DFT results

* cubic Si7C [P-43m, #215]: GFN1-xTB (tight binding) unit cell volume 151.1 Å³, number of atoms in the cell 8, volume per atom 18.89 Å³
* triclinic GaRbBr2Cl [P-1, #2]: PET-OMat-S (machine-learned potential) unit cell volume 386.5 Å³, number of formula units Z 2
* orthorhombic CuBiSCl2 [Cmcm, #63]: r²SCAN+D4 unit cell volume (20 atoms) 430.4 Å³, volume per atom 21.52 Å³
* C2H6IBi [Pbca]: r²SCAN+D3(BJ) unit cell volume 1204 Å³, number of atoms in the cell 80
* tetragonal Ga3Ta2 [P4/m, #83]: GGA-PBE unit cell volume 165.7 Å³, number of atoms in the cell 10, volume per atom 16.57 Å³
* trigonal VNpPaO6 [P-31c, #163]: r2SCAN meta-GGA unit cell volume 246.2 Å³, number of formula units Z 2, volume per atom 13.68 Å³
* tetragonal PdTi8 [I4/mmm, #139]: EAM (force field) (remark: doubtful: it relaxed to a cell whose proportions differ from the given one's by over 8%) unit cell volume 317.2 Å³, number of atoms in the cell 18
* SrCa3Lu8O16 [P-4m2]: r2SCAN meta-GGA unit cell volume 424.8 Å³, number of formula units Z 1
* VF5 [P4/n]: HSE06+D3 unit cell volume 177.4 Å³, number of formula units Z 2
* orthorhombic ZnHgMgTe3 [C222, #21]: SevenNet-l3i5+D3(BJ) (machine-learned potential) unit cell volume (Z = 4) 769.6 Å³
* orthorhombic magnesium indium oxide [Cmce, #64]: GGA-PBEsol unit cell volume 343.5 Å³, number of atoms in the cell 28
* rhombohedral S [R-3]: DFT-LDA unit cell volume (hexagonal axes) 366.2 Å³, number of atoms in the cell 18, volume per atom 20.34 Å³
* orthorhombic CuPt [Pmc21, #26]: r2SCAN meta-GGA unit cell volume (Z = 6) 162.3 Å³, volume per atom 13.52 Å³
* monoclinic VTlCs2I6 [C2/m, #12]: r²SCAN+U+rVV10 unit cell volume 871.8 Å³, number of atoms in the cell 20
* triclinic Hf7O8N4 [P1, #1]: r²SCAN+rVV10 unit cell volume (19 atoms) 225.2 Å³, volume per atom 11.85 Å³
* VRhTe [F-43m]: r2SCAN meta-GGA unit cell volume (12 atoms) 232.2 Å³, volume per atom 19.35 Å³
* gamma-nickel(II) orthosilicate: DFT-LDA unit cell volume (Z = 8) 497.3 Å³
* rutile iridium dioxide: r²SCAN+D4 unit cell volume 63.30 Å³, number of formula units Z 2
* trigonal LaSrNaBr6 [P3, #143]: MACE-MPA-0 (machine-learned potential) unit cell volume (Z = 1) 268.4 Å³
* Rb2Pb2AsBi [P3m1]: LAK unit cell volume 249.5 Å³, number of formula units Z 1, volume per atom 41.59 Å³
* TiV2TaSi4 [Pmm2]: GGA-PBEsol unit cell volume (Z = 1) 112.6 Å³, volume per atom 14.08 Å³
* L12 Zn3Nb [Pm-3m, #221]: optB88-vdW unit cell volume (Z = 1) 61.65 Å³
* Ca4ZnAl [P4/mmm]: r2SCAN meta-GGA unit cell volume 184.8 Å³, number of formula units Z 1
* orthorhombic Al3In2Sb5 [Imm2, #44]: rev-vdW-DF2 unit cell volume 650.2 Å³, number of atoms in the cell 20
* trigonal SrK2O2 [P-3m1, #164]: GGA-PBEsol (remark: doubtful) unit cell volume (5 atoms) 111.6 Å³
* triclinic C2H3N2Br2 [P-1, #2]: r²SCAN+D4 unit cell volume 273.4 Å³, number of formula units Z 2
* orthorhombic Ga3Cu4Mg2 [Cmce, #64]: r2SCAN meta-GGA unit cell volume (36 atoms) 537.8 Å³, volume per atom 14.94 Å³
* orthorhombic Ga3IrScY2Ge2 [Amm2, #38]: GGA-PBEsol unit cell volume 331.3 Å³, number of atoms in the cell 18, volume per atom 18.40 Å³
* hexagonal GaScTe3 [P63/mcm, #193]: r2SCAN meta-GGA unit cell volume 742.0 Å³, number of formula units Z 4
* Cs2AgAlCl6 [Fm-3m]: GGA-PBE unit cell volume 1112 Å³, number of formula units Z 4
* HfNi6As [P4/mmm]: GGA-PBEsol unit cell volume 93.86 Å³, number of formula units Z 1
* zinc-blende cobalt mononitride: HISS unit cell volume (Z = 4) 72.92 Å³